When Al2Te3 in Imm2 is calculated with LDA, the unit cell volume (10 atoms) is 301.5 Å³.
We ran WC on BiAuCs2 in Cmcm and found that its unit-cell volume (Z = 4) is 658.3 Å³ and its volume per atom is 41.14 Å³.
When BeZr5Sb3 in P6_3/mcm is calculated with r2SCAN, the unit-cell volume (18 atoms) is 367.4 Å³ and the volume per atom is 20.41 Å³.
When Sr2AgB2S6 in C2/m is calculated with r2SCAN, the volume of the conventional unit cell (Z = 2) is 475.4 Å³.
When half-Heusler BiNiMg in F-43m is calculated with r2SCAN, the cell volume (12 atoms) is 238.3 Å³ and the volume per atom is 19.86 Å³.
We ran MACE-MPA-0 (machine-learned potential) on PbMn2Sc2Si in Imma and found that its volume of the conventional unit cell (24 atoms) is 454.6 Å³.
When Ga2In2Mg4SrBa in Amm2 is calculated with r²SCAN+rVV10+SOC, the unit-cell volume (20 atoms) is 531.7 Å³.
We ran PBEsol on Sr2Rh3Ag in R-3m and found that its unit cell volume (hexagonal axes, 18 atoms) is 346.1 Å³.
When AlPt6Mn5 in Cmmm is calculated with r2SCAN, the unit cell volume (Z = 2) is 353.0 Å³.
We ran r2SCAN on CaRb2BrClI2 in Immm and found that its unit cell volume is 565.3 Å³ and its number of atoms in the cell is 14.
When InPO4 (indium phosphate) in P3_121 is calculated with PBEsol, the unit cell volume (18 atoms) is 252.8 Å³.
We ran PBEsol on Cs2FCl in R-3m and found that its unit cell volume (hexagonal axes, Z = 3) is 394.2 Å³ and its volume per atom is 32.85 Å³.